Calculated properties

Na$_3$Be$_2$F$_8$ (R$\bar{3}$m) by DFT-r2SCAN → theoretical full band gap of the gapped spin channel 8.77 eV
Fr$_2$RaZn$_3$F$_{12}$ (R$\bar{3}$m) by DFT-r2SCAN → theoretical full band gap of the gapped spin channel 6.44 eV